DFT results

Q: What does r2SCAN give for RbK2CmV2O8 in P-3m1, no. 164?
A: The absolute local spin moment on curium including SOC is 6.16 Bohr magnetons.

Task: estimate the r2SCAN result for Hf1 Zn2 Zr2 in P4/mbm, no. 127.
Answer: net magnetic moment μ 0.18 μB per atom

Task: estimate the OFR2 result for Nb1 W8 in I4/mmm, no. 139.
Answer: E_f -0.03 eV atom⁻¹

Task: estimate the sX-LDA result for Cd1 La2 O2 Sb2 Zn1 in P-4m2, no. 115.
Answer: theoretical direct band gap 0.939 eV

Task: estimate the r²SCAN+rVV10 result for C14H8N6S2 in P-1, no. 2.
Answer: Bader partial charge averaged over C sites 0.32 e, Bader partial charge averaged over H sites 0.07 e, Bader partial charge averaged over N sites -1.32 e and Bader partial charge averaged over S sites 1.43 e

Task: estimate the r2SCAN result for Ba1 Ga2 Mg1 Pd2 in P-3m1, no. 164.
Answer: plasma energy 4.87 eV, rms Fermi velocity ⟨v_F²⟩^(1/2) 6.16 ×10⁵ m/s, electrical resistivity times electron MFP 14.3 ×10⁻¹⁶ Ω m², minimum plasma frequency 1.96 eV, Drude plasma energy (maximum over directions) 5.81 eV and ρ × λ (best axis) 10.6 ×10⁻¹⁶ Ω m²

Task: estimate the r2SCAN result for F12 K6 Zn1 in R-3, no. 148.
Answer: g(EF) 0.57 per eV per atom

Task: estimate the r²SCAN with HSE06 band edges result for InP (100) covered by C49-TiSi2 (remark: this method failed a lab check: a barrier's change between two contacts on one III–V crystal; this method failed a lab check: a barrier's change between two nitrides or other such compounds on Si or Ge).
Answer: electron barrier height 0.283 eV and hole barrier height 1.05 eV